Calculated properties

According to r2SCAN, Sc2MgPd3 (space group No. 123) has an energy above hull of 0.0 meV/atom, a cohesive energy of 4.54 eV/atom, a states at Fermi level of 0.48 per eV per atom, an unenhanced Sommerfeld coefficient of 6.84 mJ/(mol K²) and a density of 6.97 g/cm³.
At the r2SCAN level, MgAg2Ga3 (space group No. 26) shows an energy above hull of 94 meV/atom, a cohesive energy of 2.65 eV/atom, a states at Fermi level of 0.30 per eV per atom, an unenhanced Sommerfeld coefficient of 4.32 mJ/(mol K²) and a density of 7.02 g/cm³.
According to r2SCAN, BaZnGe (space group No. 187) has an energy above hull of 5 meV/atom, a cohesive energy of 3.05 eV/atom, a states at Fermi level of 0.24 per eV per atom, an unenhanced Sommerfeld coefficient of 1.71 mJ/(mol K²) and a density of 5.54 g/cm³.
At the r2SCAN level, Sc2FeGa8 (space group No. 123) shows an energy above hull of 3 meV/atom, a cohesive energy of 3.63 eV/atom, a states at Fermi level of 0.30 per eV per atom, an unenhanced Sommerfeld coefficient of 7.8 mJ/(mol K²) and a density of 6.48 g/cm³.
According to r2SCAN+rVV10, TaNb2Te6 (space group No. 8) has an energy above hull of 0.0 meV/atom, a cohesive energy of 4.61 eV/atom, a states at Fermi level of 0.36 per eV per atom, an unenhanced Sommerfeld coefficient of 7.65 mJ/(mol K²), a density of 7.83 g/cm³ and a formation energy with spin-orbit coupling of -0.509 eV/atom.
According to r2SCAN, PdSnSe2 (space group No. 31) has an energy above hull of 39 meV/atom, a cohesive energy of 3.52 eV/atom, a states at Fermi level of 0.23 per eV per atom, an unenhanced Sommerfeld coefficient of 2.20 mJ/(mol K²), a density of 7.21 g/cm³ and a formation energy with spin-orbit coupling of -0.408 eV/atom.
At the r2SCAN level, Ni2PdAsTe (space group No. 11) shows an energy above hull of 29 meV/atom, a cohesive energy of 3.99 eV/atom, a states at Fermi level of 0.56 per eV per atom, an unenhanced Sommerfeld coefficient of 6.60 mJ/(mol K²), a density of 8.42 g/cm³ and a formation energy with spin-orbit coupling of -0.274 eV/atom.
At the r2SCAN level, Pd3Ge (space group No. 221) shows an energy above hull of 90 meV/atom, a cohesive energy of 4.39 eV/atom, a states at Fermi level of 0.25 per eV per atom, an unenhanced Sommerfeld coefficient of 2.32 mJ/(mol K²) and a density of 11.01 g/cm³.
According to r2SCAN, Pd2Hg5 (space group No. 127) has an energy above hull of 55 meV/atom, a cohesive energy of 1.61 eV/atom, a states at Fermi level of 0.42 per eV per atom, an unenhanced Sommerfeld coefficient of 6.93 mJ/(mol K²), a density of 14.23 g/cm³ and a formation energy with spin-orbit coupling of -0.137 eV/atom.
At the r2SCAN level, CrPd6Bi (space group P4/mmm) shows an energy above hull of 13 meV/atom, a cohesive energy of 3.98 eV/atom, a states at Fermi level of 0.77 per eV per atom, an unenhanced Sommerfeld coefficient of 14.56 mJ/(mol K²), a density of 11.69 g/cm³ and a formation energy with spin-orbit coupling of -0.159 eV/atom.
At the r2SCAN level, BaIrIn3 (space group No. 107) shows an energy above hull of 55 meV/atom, a cohesive energy of 3.71 eV/atom, a states at Fermi level of 0.63 per eV per atom, an unenhanced Sommerfeld coefficient of 7.40 mJ/(mol K²), a density of 8.33 g/cm³ and a formation energy with spin-orbit coupling of -0.436 eV/atom.
At the r2SCAN level, CaLa4Zn (space group No. 123) shows an energy above hull of 29 meV/atom, a cohesive energy of 3.31 eV/atom, a states at Fermi level of 1.11 per eV per atom, an unenhanced Sommerfeld coefficient of 15.66 mJ/(mol K²) and a density of 5.17 g/cm³.
According to r2SCAN, Sc5Pt9Ge7 (space group No. 174) has an energy above hull of 8 meV/atom, a cohesive energy of 5.66 eV/atom, a states at Fermi level of 0.19 per eV per atom, an unenhanced Sommerfeld coefficient of 9.2 mJ/(mol K²), a density of 11.67 g/cm³ and a formation energy with spin-orbit coupling of -0.951 eV/atom.
At the r2SCAN level, Y2Mn17C2 (space group No. 1) shows an energy above hull of 29 meV/atom, a cohesive energy of 3.80 eV/atom, a states at Fermi level of 0.69 per eV per atom, an unenhanced Sommerfeld coefficient of 34.0 mJ/(mol K²) and a density of 6.14 g/cm³.
According to r2SCAN, Ru5Rh3 (space group Pmm2) has an energy above hull of 11 meV/atom, a cohesive energy of 5.97 eV/atom, a states at Fermi level of 0.93 per eV per atom, an unenhanced Sommerfeld coefficient of 17.44 mJ/(mol K²) and a density of 12.45 g/cm³.
According to r2SCAN, Ti4TaC4 (space group No. 87) has an energy above hull of 55 meV/atom, a cohesive energy of 7.25 eV/atom, a states at Fermi level of 0.43 per eV per atom, an unenhanced Sommerfeld coefficient of 9.00 mJ/(mol K²), a density of 6.78 g/cm³ and a formation energy with spin-orbit coupling of -0.895 eV/atom.
According to r2SCAN, Ni3Rh2B2 (space group No. 12) has an energy above hull of 36 meV/atom, a cohesive energy of 5.56 eV/atom, a states at Fermi level of 0.92 per eV per atom, an unenhanced Sommerfeld coefficient of 15.12 mJ/(mol K²) and a density of 9.55 g/cm³.
At the r2SCAN+rVV10 level, UNCl (space group C2/m) shows an energy above hull of 41 meV/atom, a cohesive energy of 6.07 eV/atom, a states at Fermi level of 0.76 per eV per atom, an unenhanced Sommerfeld coefficient of 5.40 mJ/(mol K²), a density of 8.00 g/cm³ and a formation energy with spin-orbit coupling of -2.056 eV/atom.
At the r2SCAN level, Hf3C2Sb (space group No. 194) shows an energy above hull of 4 meV/atom, a cohesive energy of 7.07 eV/atom, a states at Fermi level of 0.32 per eV per atom, an unenhanced Sommerfeld coefficient of 4.56 mJ/(mol K²), a density of 12.04 g/cm³ and a formation energy with spin-orbit coupling of -0.928 eV/atom.
At the r2SCAN+U level, Sr2LaMn2O7 (space group I4mm) shows an energy above hull of 21 meV/atom, a states at Fermi level of 0.08 per eV per atom, an unenhanced Sommerfeld coefficient of 2.2 mJ/(mol K²) and a density of 5.92 g/cm³.
At the r2SCAN+rVV10 level, SnIrS3 (space group P21/m) shows an energy above hull of 120 meV/atom, a cohesive energy of 4.49 eV/atom, a states at Fermi level of 0.29 per eV per atom, an unenhanced Sommerfeld coefficient of 3.45 mJ/(mol K²), a density of 6.71 g/cm³ and a formation energy with spin-orbit coupling of -0.430 eV/atom.
At the r2SCAN level, PtAg (space group P-6m2) shows an energy above hull of 11 meV/atom, a cohesive energy of 4.35 eV/atom, a states at Fermi level of 0.39 per eV per atom, an unenhanced Sommerfeld coefficient of 1.84 mJ/(mol K²), a density of 15.66 g/cm³ and a formation energy with spin-orbit coupling of -0.056 eV/atom.
According to r2SCAN, Ca2Pd9As3 (space group No. 15) has an energy above hull of 20 meV/atom, a cohesive energy of 4.18 eV/atom, a states at Fermi level of 0.49 per eV per atom, an unenhanced Sommerfeld coefficient of 16.2 mJ/(mol K²) and a density of 8.91 g/cm³.
At the r2SCAN level, YCo2RuC (space group No. 123) shows an energy above hull of 146 meV/atom, a cohesive energy of 5.60 eV/atom, a states at Fermi level of 0.44 per eV per atom, an unenhanced Sommerfeld coefficient of 5.15 mJ/(mol K²) and a density of 8.27 g/cm³.
According to r2SCAN, Mg3Pd4Si (space group No. 139) has an energy above hull of 22 meV/atom, a cohesive energy of 3.95 eV/atom, a states at Fermi level of 0.39 per eV per atom, an unenhanced Sommerfeld coefficient of 7.36 mJ/(mol K²) and a density of 7.26 g/cm³.
At the r2SCAN level, Sr2Rh5B4 (space group No. 69) shows an energy above hull of 1 meV/atom, a cohesive energy of 5.69 eV/atom, a states at Fermi level of 0.41 per eV per atom, an unenhanced Sommerfeld coefficient of 10.7 mJ/(mol K²) and a density of 7.76 g/cm³.
At the r2SCAN level, Sr2Au4Ge3Bi (space group No. 115) shows an energy above hull of 45 meV/atom, a cohesive energy of 3.61 eV/atom, a states at Fermi level of 0.40 per eV per atom, an unenhanced Sommerfeld coefficient of 9.4 mJ/(mol K²), a density of 9.96 g/cm³ and a formation energy with spin-orbit coupling of -0.488 eV/atom.
At the r2SCAN level, Rh2MnSb (space group No. 139) shows an energy above hull of 29 meV/atom, a cohesive energy of 4.66 eV/atom, a states at Fermi level of 0.32 per eV per atom, an unenhanced Sommerfeld coefficient of 3.04 mJ/(mol K²), a density of 10.38 g/cm³ and a formation energy with spin-orbit coupling of -0.492 eV/atom.
According to r2SCAN, Sr2MgIr3Sn4 (space group No. 115) has an energy above hull of 89 meV/atom, a cohesive energy of 4.45 eV/atom, a states at Fermi level of 0.62 per eV per atom, an unenhanced Sommerfeld coefficient of 14.6 mJ/(mol K²), a density of 8.98 g/cm³ and a formation energy with spin-orbit coupling of -0.474 eV/atom.
According to r2SCAN, NaIrIn3 (space group No. 65) has an energy above hull of 22 meV/atom, a cohesive energy of 3.33 eV/atom, a states at Fermi level of 0.37 per eV per atom, an unenhanced Sommerfeld coefficient of 4.30 mJ/(mol K²), a density of 8.28 g/cm³ and a formation energy with spin-orbit coupling of -0.241 eV/atom.
According to r2SCAN, Rh6PdPt2 (space group No. 136) has an energy above hull of 29 meV/atom, a cohesive energy of 5.34 eV/atom, a states at Fermi level of 1.59 per eV per atom, an unenhanced Sommerfeld coefficient of 33.84 mJ/(mol K²), a density of 14.47 g/cm³ and a formation energy with spin-orbit coupling of 0.002 eV/atom.
According to r2SCAN, Zr6IrAl2 (space group No. 189) has an energy above hull of 20 meV/atom, a cohesive energy of 5.89 eV/atom, a states at Fermi level of 1.14 per eV per atom, an unenhanced Sommerfeld coefficient of 24.21 mJ/(mol K²), a density of 7.02 g/cm³ and a formation energy with spin-orbit coupling of -0.506 eV/atom.